According to r2SCAN, orthorhombic CSnTi3(001) surface (#63) (outermost layer Ti, subsurface C) has a work function of 3.7 eV.

At the r2SCAN level, tetragonal Li4NbO4(001) surface (#87) (outermost layer Li4NbO4, subsurface Li4NbO4) shows a work function of 3.7 eV.

At the r2SCAN level, orthorhombic Fe14GaGe(001) surface (#65) (outermost layer Fe2GaGe, subsurface 4 Fe) shows a work function of 4.5 eV.

At the r2SCAN level, the (116) surface of HfTiSb (I4/mmm) shows a work function of 3.8 eV.